Computed values

Be2GeSiAs4 (space group P21); r²SCAN+rVV10; M_tot: 0.00 μB per formula unit
monoclinic CoFe3 (space group P2/m); r2SCAN; total spin moment: 9.81 μB/formula unit
V3IrN (space group Cmcm); r2SCAN; magnetic moment: 0.00 μB/formula unit
B2 CoGa; OFR2; magnetic moment: 0.00 μB/formula unit
CuPdO2 (space group Pmmm); r2SCAN; magnetic moment per formula unit: 0.00 μB
monoclinic BHO2 (space group Cc); r2SCAN; net moment per formula unit: 0.00 μB
trigonal BeF4Sn (space group P3); r²SCAN+rVV10; total magnetization per formula unit: 0.00 μB
orthorhombic PdPt2Ta (space group Pmmn); r2SCAN; total magnetic moment: 0.00 μB per formula unit
orthorhombic Cr5Li13O18 (space group Fdd2); r²SCAN+U+rVV10 (remark: the magnetic order is undecided); net magnetic moment: 5.00 μB per formula unit
VReSi4 (space group P4/mmm); PBEsol; net moment: 0.00 μB/formula unit
Bi2Ni2S5 (space group P42/m); r²SCAN+rVV10; total spin moment: 0.00 μB per formula unit
monoclinic Fe14MgNi10O32 (space group C2/m); r2SCAN; magnetic moment: 0.00 μB per formula unit